Q: What does r2SCAN+rVV10 give for cubic Th4O7 [Fd-3m]?
A: The cell volume is 1390 Å³ and the number of atoms in the cell is 88.

Q: What does HISS give for tetragonal ordered Cd0.8Hg0.2Se0.2Te0.8 [I-4m2]?
A: The unit cell volume (20 atoms) is 667.9 Å³.

Task: estimate the GGA-PBEsol result for monoclinic Ag2SnPbBr6 [Cm].
Answer: volume of the unit cell (Z = 2) 698.7 Å³ and volume per atom 34.93 Å³

Q: What does PET-MAD-S 1.6 (machine-learned potential) give for Ga5Al2N5AsP [Cm]?
A: The unit cell volume is 377.3 Å³ and the number of atoms in the cell is 28.

Task: estimate the GGA-PBEsol result for orthorhombic MgSbAs [Pna2_1].
Answer: unit cell volume (Z = 4) 367.6 Å³

Q: What does optB88-vdW give for rhombohedral BaHfN2 [R3m]?
A: The unit cell volume (hexagonal axes) is 238.4 Å³ and the number of formula units Z is 3.

Task: estimate the MACE-MPA-0 (machine-learned potential) result for trigonal LaYSc2O6 [P3m1].
Answer: volume of the conventional unit cell 132.5 Å³, number of atoms in the cell 10 and volume per atom 13.25 Å³

Task: estimate the GGA-PBE result for trigonal Cd3Hg3Be5ZnS12 [P31m].
Answer: unit-cell volume (Z = 1) 492.5 Å³

Q: What does GGA-PBEsol give for monoclinic ScY2AlN4 [P2/m]?
A: The conventional cell volume is 96.62 Å³ and the number of formula units Z is 1.

Q: What does r²SCAN give for hexagonal Zr2ZnN [P6_3/mmc]?
A: The conventional cell volume (8 atoms) is 130.3 Å³.

Q: What does r²SCAN give for TiRhZn [C2/c]?
A: The unit-cell volume (12 atoms) is 173.0 Å³.

Q: What does GGA-PBE give for monoclinic CaAu [P2_1/m]?
A: The unit cell volume (12 atoms) is 308.9 Å³.

Q: What does r²SCAN give for orthorhombic LaTaO4 [Cmcm]?
A: The unit cell volume is 342.0 Å³ and the number of atoms in the cell is 24.

Q: What does HSE06 give for tetragonal Ga6P2As3Sb [P-4m2]?
A: The volume of the conventional unit cell (Z = 1) is 275.7 Å³.

Task: estimate the HSE06+D3 result for tetragonal Pb2HgBr2F2 [I4/mmm].
Answer: unit cell volume (Z = 2) 338.7 Å³

Q: What does MACE-MPA-0+D3(BJ) (machine-learned potential) give for monoclinic SnSSe [P2_1/m]?
A: The unit cell volume is 143.0 Å³ and the number of atoms in the cell is 6.

Q: What does PET-OMat-S (machine-learned potential) give for CsLiCl2 [P4/nmm]?
A: The unit cell volume is 236.2 Å³ and the number of atoms in the cell is 8.

Task: estimate the GGA-PBEsol result for monoclinic B2Al4PAs5 [Cm].
Answer: unit cell volume 458.4 Å³, number of formula units Z 2 and volume per atom 19.10 Å³

Task: estimate the r²SCAN result for trigonal Si3BN5 [P3].
Answer: volume of the conventional unit cell 546.5 Å³ and number of atoms in the cell 54

Task: estimate the rigid-ion Morse (force field) result for ilmenite-type MgGeO3 [R-3].
Answer: unit cell volume (hexagonal axes) 297.8 Å³ and number of atoms in the cell 30

Q: What does GGA-PBEsol give for NbAl [Cmmm]?
A: The unit cell volume (4 atoms) is 65.63 Å³.

Q: What does GGA-PBE give for Li2FeNi3O8 [R-3m] (remark: doubtful)?
A: The unit cell volume (hexagonal axes) is 399.2 Å³, the number of formula units Z is 3 and the volume per atom is 9.504 Å³.

Task: estimate the r²SCAN result for monoclinic Hf4BSe5 [C2/m].
Answer: unit cell volume 428.8 Å³ and number of formula units Z 2

Task: estimate the GGA-PBEsol result for CuAg [Fd-3m].
Answer: cell volume V (32 atoms) 454.9 Å³